Computed values

* Bi<sub>2</sub>O<sub>12</sub>P<sub>2</sub>Pb<sub>2</sub>Si [I2<sub>1</sub>2<sub>1</sub>2<sub>1</sub>, no. 24]: r2SCAN+rVV10 total spin moment 0.00 μB/formula unit
* Rb2ReI6 [Fm-3m]: r2SCAN+rVV10 total moment μ<sub>tot</sub> 0.00 μB per formula unit
* Hg<sub>4</sub>MgS<sub>4</sub>Se [I-4, no. 82]: r2SCAN+rVV10 total magnetic moment 0.00 μB/formula unit
* BaCaS<sub>2</sub> [Pmmn, no. 59]: DFT-r2SCAN total spin moment per formula unit 0.00 μB
* Cl<sub>6</sub>K<sub>2</sub>NaU [Fm-3m, no. 225]: PBEsol+SOC (remark: another spin order may be lower) magnetic moment 2.57 μB per formula unit
* NaCl-type plutonium monoantimonide: optPBE-vdW (remark: other calculations of this phase find no net moment) magnetic moment 5.01 μB per formula unit
* C<sub>4</sub>Sc<sub>3</sub> [P4/mnc, no. 128]: DFT-r2SCAN net moment per formula unit 0.00 μB
* RbTlBi2O4 [C2]: DFT-HSE06 total magnetic moment 0.00 μB per formula unit
* Co<sub>4</sub>NiRh [P3m1, no. 156]: DFT-PBEsol (remark: another spin order may be lower) total magnetic moment 7.95 μB per formula unit
* LaGaTe2 [P21/m]: r2SCAN+rVV10 total magnetic moment 0.00 μB per formula unit
* BaIr<sub>4</sub>Si<sub>4</sub> [I4/m, no. 87]: DFT-r2SCAN magnetic moment 0.00 μB/formula unit
* Cu<sub>2</sub>S<sub>2</sub>Se<sub>2</sub>SiZn [P-4c2, no. 116]: r2SCANh magnetic moment per formula unit 0.00 μB
* wurtzite-stannite Cu<sub>2</sub>MgS<sub>4</sub>Si: DFT-HSE06 magnetic moment per formula unit 0.00 μB
* CoIr<sub>5</sub> [P4/mmm, no. 123]: optPBE-vdW (remark: another spin order may be lower) magnetic moment 1.34 μB per formula unit
* As<sub>6</sub>F<sub>4</sub>Hf<sub>3</sub>O<sub>19</sub> [P1, no. 1]: r2SCAN+rVV10 total spin moment 0.00 μB per formula unit
* Cu3Se2F2 [P21/c]: DFT-r2SCAN total spin moment 0.00 μB per formula unit
* Ca<sub>6</sub>Fe<sub>7</sub>O<sub>24</sub>V<sub>3</sub> [I-43d, no. 220]: r2SCAN+U total spin moment 5.00 μB/formula unit
* O3-NaO<sub>2</sub>Ti [R-3m, no. 166]: DFT-r2SCAN (remark: the magnetic order is undecided) magnetic moment per formula unit 1.0 μB
* bismuth nickelate [R3m, no. 160]: rSCAN (remark: another spin order may be lower) magnetic moment per formula unit 1.0 μB
* Na<sub>3</sub>NiO<sub>8</sub>P<sub>2</sub> [C2/c, no. 15]: PBE+U (remark: another spin order may be lower) total moment μ<sub>tot</sub> 0.99 μB per formula unit
* K<sub>3</sub>Nb<sub>4</sub>O<sub>24</sub>Sr<sub>5</sub>V<sub>4</sub> [C2, no. 5]: DFT-r2SCAN total magnetic moment per formula unit 0.00 μB
* C<sub>3</sub>Ca<sub>2</sub> [Pa-3, no. 205]: DFT-r2SCAN total magnetic moment 0.00 μB/formula unit
* sodium iodate [Pnma, no. 62]: r2SCAN+rVV10 total spin moment 0.00 μB/formula unit
* Ba<sub>2</sub>O<sub>6</sub>RuV [P4/mmm, no. 123]: DFT-r2SCAN (remark: doubtful; another spin order may be lower) net magnetic moment 2.00 μB/formula unit
* FeNiPt<sub>2</sub> [P4/mmm, no. 123]: OFR2 total magnetic moment per formula unit 4.78 μB
* SiTa<sub>4</sub>Te<sub>4</sub> [P4/mcc, no. 124]: r2SCAN+rVV10 magnetic moment 0.00 μB per formula unit
* Tl2Cu2SiSe4 [C2]: r2SCAN+rVV10 total magnetization per formula unit 0.00 Bohr magnetons
* Ta2CoAg [Pmm2]: DFT-PBEsol total spin moment per formula unit 0.30 μB
* CuIn3Sb2Te2 [P-4m2]: r2SCAN+rVV10 total magnetic moment 0.00 μB per formula unit
* CoMgMn<sub>2</sub> [F-43m, no. 216]: DFT-r2SCAN (remark: not the ground state) total magnetic moment per formula unit 8.62 μB
* Bi<sub>2</sub>FeO<sub>6</sub>Sc [R3, no. 146]: DFT-PBEsol (remark: another spin order may be lower) magnetic moment 5.0 μB per formula unit
* B2 RhY [Pm-3m, no. 221]: optB86b-vdW magnetic moment 0.00 μB/formula unit